Be3MgTe4 (space group P-43m) was studied in GGA-PBEsol, where its volume of the unit cell equals 197.7 Å³ and its number of formula units Z equals 1.

Within SCAN+rVV10, VB (vanadium monoboride) (space group I41/amd) is found to have a volume of the unit cell (16 atoms) of 142.6 Å³ and a volume per atom of 8.914 Å³.

Within HSE, ReMoPSb3 (space group Cm) is found to have a volume of the unit cell of 227.4 Å³ and a number of atoms in the cell of 12.

tetragonal molybdenum dioxide was studied in MACE-MPA-0 (machine-learned potential), where its volume of the unit cell equals 73.19 Å³ and its number of formula units Z equals 2.

ordered SnS1.5Se0.5 (space group Pm) was studied in PET-OMAD-S+D3(BJ) (machine-learned potential), where its volume of the unit cell equals 130.2 Å³ and its number of atoms in the cell equals 6.

Within rigid-ion Morse (force field), CuScO2 (space group C2/m) is found to have a volume of the unit cell of 101.8 Å³ and a number of atoms in the cell of 8.

LiCd2GaSe4 (space group I-4) was studied in HSE, where its volume of the unit cell equals 415.5 Å³ and its number of atoms in the cell equals 16.

Ba4ScRe2O12 (space group R-3m) was studied in r²SCAN, where its volume of the unit cell (hexagonal axes) equals 797.4 Å³ and its number of formula units Z equals 3.